Simulation summary

Ca1 Cu2 Si1 in #194 by r²SCAN+SOC -> volume of the conventional unit cell 141.9 Å³, number of atoms in the cell 8
CuAu5 in P2/m by DFT (PBEsol) -> unit cell volume (Z = 1) 98.47 Å³, volume per atom 16.41 Å³
LiCaGe2 in Pnma by DFT (PBE) -> cell volume V 341.1 Å³, number of formula units Z 4
Hf1 O8 Sn1 Zr2 in #82 by DFT (PBEsol) -> unit cell volume (24 atoms) 268.2 Å³, volume per atom 11.18 Å³
Al2 N3 Y1 in #44 by DFT (PBEsol) -> unit cell volume 150.2 Å³, number of formula units Z 2
YMg7Zr2 in P-6m2 by r2SCAN meta-GGA -> cell volume V (Z = 1) 234.3 Å³, volume per atom 23.43 Å³
Al6 Cu5 Ru1 in #65 by PET-OMat-S (machine-learned potential) -> volume of the conventional unit cell 319.3 Å³, number of formula units Z 2
Al2 Mg2 N5 Sb1 in #4 by r²SCAN+rVV10 -> unit cell volume (20 atoms) 240.4 Å³
Ge1 O6 Si2 in #21 by DFT (PBE) -> cell volume V (Z = 2) 272.0 Å³
N2 Nb3 in #167 by r2SCAN meta-GGA -> cell volume V (hexagonal axes) 372.9 Å³, number of formula units Z 6
Ag1 Bi1 in #11 by r²SCAN+rVV10 -> volume of the conventional unit cell 96.00 Å³, number of atoms in the cell 4
Al4PBiSb2 in I-42m by MACE-MPA-0 (machine-learned potential) -> unit cell volume (32 atoms) 896.7 Å³